Crystal & Symmetry & Theory & Result \\
\hline
Ca9Si4O16(O2) & P21/c & HSE06 & volume of the conventional unit cell 856.8 Å³; number of formula units Z 2 \\
PbTiO3 & Fd-3m & r2SCAN & cell volume (Z = 16) 1077 Å³; volume per atom 13.46 Å³ \\
SnAs2Se4 & I-4m2 & PET-MAD-S 1.6 (machine-learned potential) & cell volume V 341.7 Å³; number of atoms in the cell 14 \\
RbErZnO3 & P63/mmc & r2SCAN & cell volume 199.2 Å³; number of atoms in the cell 12 \\
Ta2ReAu2 & I4/mmm & vdW-DF-cx & volume of the conventional unit cell 165.5 Å³; number of atoms in the cell 10 \\
L10 FeNi & P4/mmm & r2SCAN & unit cell volume (2 atoms) 22.32 Å³; volume per atom 11.16 Å³ \\
C7H6ClN5Zn & Cc & r²SCAN+rVV10 & cell volume V 919.2 Å³; number of atoms in the cell 80; volume per atom 11.49 Å³ \\
Se2F & P1 & r²SCAN+rVV10 & volume of the unit cell (Z = 2) 122.2 Å³; volume per atom 20.37 Å³ \\
LiFe2IO6 & R3 & r²SCAN+rVV10 & unit cell volume (hexagonal axes, Z = 3) 336.4 Å³ \\
MgZn2O3 & P63mc & CHGNet 0.3.0 (machine-learned potential) & conventional cell volume (12 atoms) 148.2 Å³ \\
MgZnO2 & P4/nmm & r2SCAN & conventional cell volume (8 atoms) 76.20 Å³ \\
Cd3SeTe2 & P-3m1 & r2SCAN & volume of the unit cell 158.5 Å³; number of formula units Z 1; volume per atom 26.42 Å³ \\